Computed values

Q: What does r2SCAN and HSE06 give for La3MnGaS7 [P63]?
A: The static dielectric constant is 18.6.

Task: estimate the PBEsol result for SrPb4Se2S3 [Immm, no. 71] (remark: doubtful).
Answer: static dielectric constant 94.9

Task: estimate the r²SCAN result for BaSrCaWO6 [P-1, no. 2].
Answer: static dielectric constant 24.3

Q: What does r2SCAN and r2SCAN+rVV10 give for K2NaAlP2 [Ibam, no. 72]?
A: The static dielectric constant is 9.6.

Task: estimate the PBEsol result for NaAuPbSe2 [P2/c].
Answer: static dielectric constant 19.2

Task: estimate the r2SCAN and r2SCAN+rVV10 result for LiMnO4·3H2O [P63mc, no. 186].
Answer: static dielectric constant 6.1

Q: What does r²SCAN give for ScInS2 [R3m]?
A: The static dielectric constant is 74.5.

Q: What does r2SCAN+U and HSE06 give for CoFeO(BO3) warwickite?
A: The static dielectric constant is 12.5.

Q: What does r2SCAN+rVV10 and PBEsol+U give for MnInAlTe4 [I-4]?
A: The static dielectric constant is 11.0.

Q: What does r²SCAN give for chalcopyrite silver aluminum ditelluride (-1.6% biaxial strain parallel to (110))?
A: The static dielectric constant is 9.4.

Task: estimate the r2SCAN and r2SCAN+rVV10 result for CsHg5Cl11 [C2/m, no. 12].
Answer: static dielectric constant 11.9

Q: What does r2SCANh give for CaTi2O5 [Pmmn, no. 59]?
A: The static dielectric constant is 11.3.